Calculated properties

[r2SCAN+rVV10] KNdGeS4 [P2_1]: elastic constant (C44) = 9.8 GPa, elastic constant (C55) = 15.6 GPa, elastic constant (C66) = 15.9 GPa, elastic constant (C15) = -9.9 GPa, elastic constant (C25) = 0.5 GPa, elastic constant (C35) = 0.4 GPa
[r2SCAN+rVV10] C12H14Cu3I3N4S [P-1]: elastic constant (C11) = 19.5 GPa, elastic constant (C12) = 11.7 GPa, elastic constant (C13) = 10.8 GPa, elastic constant (C22) = 26.0 GPa, elastic constant (C23) = 16.9 GPa, elastic constant (C33) = 23.1 GPa
[DFT-r2SCAN] Y4SiAsS2 [P2/m]: elastic constant (C11) = 149 GPa, elastic constant (C12) = 41.8 GPa, elastic constant (C13) = 50.7 GPa, elastic constant (C22) = 152 GPa, elastic constant (C23) = 53.8 GPa, elastic constant (C33) = 143 GPa
[r2SCAN+rVV10] CaLaNiSi [R3m]: elastic constant (C11) = 75.3 GPa, elastic constant (C12) = 33.3 GPa, elastic constant (C13) = 13.7 GPa, elastic constant (C33) = 50.6 GPa, elastic constant (C44) = 6.7 GPa, elastic constant (C14) = 4.0 GPa
[r2SCAN+U] PbV2(P2O7)2 [P-1]: elastic constant (C24) = 8.1 GPa, elastic constant (C25) = -24.7 GPa, elastic constant (C26) = -0.3 GPa, elastic constant (C34) = -12.6 GPa, elastic constant (C35) = -7.4 GPa, elastic constant (C36) = 21.5 GPa
[DFT-r2SCAN] BaAl2O4 [Pnma]: elastic constant (C11) = 264 GPa, elastic constant (C12) = 57.3 GPa, elastic constant (C13) = 113 GPa, elastic constant (C22) = 406 GPa, elastic constant (C23) = 27.4 GPa, elastic constant (C33) = 175 GPa
[r2SCAN+rVV10] Bi3AsSe3 [P2_1/m]: elastic constant (C46) = 5.5 GPa
[r2SCAN+U] MgZnMnO4 [Imma]: elastic constant (C11) = 330 GPa, elastic constant (C12) = 81.8 GPa, elastic constant (C13) = 122 GPa, elastic constant (C22) = 261 GPa, elastic constant (C23) = 139 GPa, elastic constant (C33) = 244 GPa
[DFT-r2SCAN] Ba3MoO6 [R-3]: elastic constant (C11) = 127 GPa, elastic constant (C12) = 65.0 GPa, elastic constant (C13) = 70.5 GPa, elastic constant (C33) = 113 GPa, elastic constant (C44) = 16.5 GPa, elastic constant (C14) = -1.8 GPa
[DFT-r2SCAN] TiTaNb2Mo [P2_1/m]: elastic constant (C44) = 67.9 GPa, elastic constant (C55) = 62.5 GPa, elastic constant (C66) = 61.2 GPa, elastic constant (C15) = 10.2 GPa, elastic constant (C25) = -13.0 GPa, elastic constant (C35) = -7.0 GPa
[DFT-r2SCAN] V2NiGe [P2_1/m]: elastic constant (C46) = 10.2 GPa
[DFT-r2SCAN] TlV5Se8 [Cm]: elastic constant (C46) = 11.0 GPa
[DFT-r2SCAN] Y3Ru4Si12 [Cmce]: elastic constant (C44) = 97.4 GPa, elastic constant (C55) = 98.1 GPa, elastic constant (C66) = 95.6 GPa
[DFT-r2SCAN] SrYAuS3 [Cmcm]: elastic constant (C11) = 128 GPa, elastic constant (C12) = 42.7 GPa, elastic constant (C13) = 29.7 GPa, elastic constant (C22) = 92.9 GPa, elastic constant (C23) = 36.1 GPa, elastic constant (C33) = 103 GPa
[DFT-r2SCAN] Y4Co4Al [C2/m]: elastic constant (C46) = 1.9 GPa
[DFT-r2SCAN] Y5Ir2O12 [C2/m]: elastic constant (C11) = 289 GPa, elastic constant (C12) = 103 GPa, elastic constant (C13) = 112 GPa, elastic constant (C22) = 301 GPa, elastic constant (C23) = 106 GPa, elastic constant (C33) = 246 GPa
[r2SCAN+U] NiCo(TeO3)2 [C2]: elastic constant (C11) = 121 GPa, elastic constant (C12) = 45.9 GPa, elastic constant (C13) = 38.5 GPa, elastic constant (C22) = 40.9 GPa, elastic constant (C23) = 38.9 GPa, elastic constant (C33) = 113 GPa
[DFT-r2SCAN] LaNb(PO4)2(SO4) [Cc]: elastic constant (C11) = 105 GPa, elastic constant (C12) = 34.0 GPa, elastic constant (C13) = 59.6 GPa, elastic constant (C22) = 90.5 GPa, elastic constant (C23) = 54.7 GPa, elastic constant (C33) = 70.3 GPa
[r2SCAN+U] Ba3SrFe2O9 [P-3m1]: elastic constant (C11) = 205 GPa, elastic constant (C12) = 70.6 GPa, elastic constant (C13) = 61.9 GPa, elastic constant (C33) = 116 GPa, elastic constant (C44) = 69.8 GPa, elastic constant (C14) = 1.1 GPa
[DFT-r2SCAN] MgVPt6 [P4/mmm]: elastic constant (C11) = 340 GPa, elastic constant (C12) = 178 GPa, elastic constant (C13) = 177 GPa, elastic constant (C33) = 334 GPa, elastic constant (C44) = 121 GPa, elastic constant (C66) = 125 GPa
[DFT-r2SCAN] FeSi4As4 [P1]: elastic constant (C11) = 186 GPa, elastic constant (C12) = 49.9 GPa, elastic constant (C13) = 65.7 GPa, elastic constant (C22) = 208 GPa, elastic constant (C23) = 36.2 GPa, elastic constant (C33) = 198 GPa
[r2SCAN+rVV10] Y3InTe2 [Immm]: elastic constant (C44) = 24.8 GPa, elastic constant (C55) = 67.5 GPa, elastic constant (C66) = 20.8 GPa
[DFT-r2SCAN] K2LiBO3 [C2]: elastic constant (C44) = 11.8 GPa, elastic constant (C55) = 24.2 GPa, elastic constant (C66) = 33.3 GPa, elastic constant (C15) = -12.3 GPa, elastic constant (C25) = -3.3 GPa, elastic constant (C35) = -7.1 GPa
[r2SCAN+rVV10] TaVTe3 [C2/m]: elastic constant (C46) = 0.9 GPa